{"formula": "ordered Mg0.75Cd0.25Te", "sg": "P-43m", "case": "(1 0 0)-oriented surface, terminated by Mg (out of MgCd), with 2 Te beneath, from the bulk band edges", "xc": "r²SCAN+rVV10", "VBM depth below vacuum [eV]": 7.08}
{"formula": "BaGeN2", "sg": "Cmce", "case": "electrons", "xc": "HSE06 + spin-orbit coupling", "Seebeck coefficient at 600 K and a carrier concentration of 1e+18 cm⁻³ [μV K⁻¹]": -454, "Seebeck coefficient at 600 K and a carrier concentration of 1e+19 cm⁻³ [μV K⁻¹]": -261, "Seebeck coefficient at 600 K and a carrier concentration of 1e+20 cm⁻³ [μV K⁻¹]": -112, "Seebeck coefficient at 600 K and a carrier concentration of 1e+21 cm⁻³ [μV K⁻¹]": -84}
{"formula": "SnRuPr", "sg": "Pnma", "xc": "r2SCAN", "imaginary dielectric function ε2 (interband only) at 3 eV": 14, "imaginary dielectric function ε2 (interband only) at 5 eV": 9.3}
{"formula": "Cu3AgNa4F12", "sg": "Im-3", "xc": "r²SCAN+U", "asymmetry parameter of the electric field gradient at Cu": 0.12, "magnitude of CQ(Cu) [MHz]": 85.6, "highest ν_NQR(Cu) [MHz]": 42.9, "Vzz(F) [×10²¹ V/m²]": 12.3, "asymmetry parameter of the electric field gradient at F": 0.03}
{"formula": "Ni5Y2P3", "sg": "Cmc21", "xc": "r2SCAN", "average net Bader charge per Y atom [e]": 1.74, "average net Bader charge per Ni atom [e]": -0.17, "average net Bader charge per P atom [e]": -0.87}
{"formula": "YSiBO5", "sg": "P31", "xc": "HSE06", "calculated Eg (direct) [eV]": 7.27, "calculated band gap including spin-orbit coupling [eV]": 7.20}
{"formula": "AgPt3Sr2Si4", "sg": "P-4m2", "xc": "r2SCAN", "real part ε1 of the complex permittivity for 633 nm light": -9.3, "Im(ε) at 633 nm": 12}
{"formula": "SrIn2O4", "sg": "Pnma", "case": "+2.4% uniaxial strain along [001]", "xc": "r2SCAN", "remark": "without LO-TO splitting", "highest-frequency Γ mode without LO–TO splitting [cm⁻¹]": 578}
{"formula": "ordered CuAlSe1.5Te0.5", "sg": "C2", "xc": "r2SCAN", "remark": "without LO-TO splitting", "highest-frequency Γ mode without LO–TO splitting [cm⁻¹]": 359}
{"formula": "orthorhombic Fe3B", "case": "F_{i}", "xc": "r2SCAN", "binding energy of an extra fluorine atom to the host lattice [eV]": -0.39, "relaxation volume of one F interstitial [Å^3]": 11.7, "change in total magnetization of the cell upon insertion of one F atom [Bohr magnetons]": 1.25}
{"formula": "As2Se3", "sg": "Pnma", "xc": "HSE06", "calculated energy gap [eV]": 1.26, "experiment": "As2Se3 (amorphous): optical gap 1.8 eV (300 K, optical absorption)"}
{"formula": "tetragonal CuGaSe2(101) with a tetragonal MgGeP2(101) overlayer, lattice match 2", "xc": "HSE06", "remark": "this method missed its lab check", "valence band step from the substrate to the film [eV]": -0.37}
{"formula": "non-crystalline Ge0.18Si0.16Te0.469Se0.191", "xc": "HSE06", "remark": "a learned potential made the glass", "calculated bandgap without tail states [eV]": 1.515}
{"formula": "thoreaulite (Ta2SnO6)", "case": "Sn and Ta on each other's sites, charge: 0", "xc": "r2SCAN", "defect formation energy E_form of a closely spaced antisite pair [eV]": 4.73}
{"formula": "In2Cu2AgNi", "sg": "P3m1", "xc": "r2SCAN", "unit-cell parameter a [Å]": 4.413, "unit cell dimension c [Å]": 5.457, "ρ [g/cm^3]": 9.443, "average nearest-neighbor distance [Å]": 2.639}
{"formula": "RhRu3Zr4", "sg": "Pmmm", "xc": "r2SCAN", "nearest-neighbour bond length d(Zr–Ru) [Å]": 2.81, "nearest-neighbour bond length d(Zr–Rh) [Å]": 2.83}
{"formula": "ordered Mg0.75Zn0.25S", "sg": "P-43m", "case": "Li_{Mg}", "xc": "HSE06", "charge-state transition level (+1/−1) referenced to the VBM [eV]": 0.76, "charge-state transition level (+1/−1) under the CBM [eV]": 3.34}
{"formula": "ZnNaAs", "sg": "P4/nmm", "xc": "r2SCAN", "calculated Eg (direct) [eV]": 0.94}
{"formula": "orthorhombic AlPdY", "case": "(0 0 1)-oriented surface, Y-terminated, with Pd beneath", "xc": "r2SCAN", "direction-averaged surface stress (tensile positive) [N/m]": 2.3}
{"formula": "K2PO2N", "sg": "Cmcm", "xc": "r2SCAN", "remark": "has imaginary modes; without LO-TO splitting", "highest-frequency Γ mode without LO–TO splitting [cm⁻¹]": 1277}
{"formula": "AlTa2", "sg": "I4/mmm", "xc": "HSE06", "wavenumber of the lowest-lying optical phonon at the Brillouin zone centre (negative if imaginary) [cm⁻¹]": 140.8}
{"formula": "Sn2Ni2Zr", "sg": "P4/nmm", "xc": "r2SCAN", "DOS at EF with SOC [per eV per atom]": 0.41}
{"formula": "CsBa2Ta3O10", "sg": "P4/mmm", "case": "Ta vacancy", "xc": "HSE06", "charge-state transition level (−1/−2) referenced to the VBM [eV]": 1.46, "charge-state transition level (−1/−2) under the CBM [eV]": 1.92, "charge-state transition level (−2/−5) referenced to the VBM [eV]": 1.47, "charge-state transition level (−2/−5) under the CBM [eV]": 1.91}
{"formula": "In2RaPo4", "sg": "I422", "xc": "r²SCAN+rVV10", "E_hull [meV/atom]": 9, "atomisation energy per atom [eV/atom]": 3.12, "ρ [g/cm^3]": 7.44, "E_form (SOC) [eV/atom]": -0.649}
{"formula": "MgY8S4", "sg": "I4/m", "xc": "r²SCAN+rVV10", "imaginary dielectric function ε2 (interband only) at 0.5 eV": 36, "imaginary dielectric function ε2 (interband only) at 0.75 eV": 40, "imaginary dielectric function ε2 (interband only) at 1 eV": 30, "imaginary dielectric function ε2 (interband only) at 1.25 eV": 18, "imaginary dielectric function ε2 (interband only) at 1.5 eV": 12, "imaginary dielectric function ε2 (interband only) at 2 eV": 11}
{"formula": "largely disordered La3Cd on amorphous ZrO2", "xc": "r2SCAN", "remark": "a learned potential made the glass", "metal work function after separation from the dielectric [eV]": 2.721, "work of separation W_sep without relaxation [J/m2]": 4.394}
{"formula": "SrScPt2Zn", "sg": "I-4m2", "xc": "r²SCAN+SOC", "volume per atom [Å^3/atom]": 21.1}
{"formula": "Y3Pt4Ga4", "sg": "Immm", "xc": "r2SCAN", "ΔEf [eV/atom]": -1.12}
{"formula": "Au3Ho", "sg": "Pmmn", "xc": "HSE06+D3", "ΔEf [eV/atom]": -0.76}
{"formula": "wurtzite GaN", "sg": "P63mc", "case": "B_{Ga}–Li_{Ga} center", "xc": "HSE06", "remark": "the host may rearrange around B_Ga–Li_Ga(+2); the host may rearrange around B_Ga–Li_Ga(+1)", "charge-state transition level (+2/+1) referenced to the VBM [eV]": 0.02, "charge-state transition level (+2/+1) under the CBM [eV]": 3.18}
{"formula": "CuNi5Ge2", "sg": "Pbam", "xc": "r2SCAN", "electronic density of states at the Fermi level N(EF) [per eV per atom]": 0.42}
{"formula": "GaPbCsF6", "sg": "P312", "xc": "r2SCAN", "me* (∥ ab) [mₑ]": 1.4, "electron effective mass along c [mₑ]": 0.87}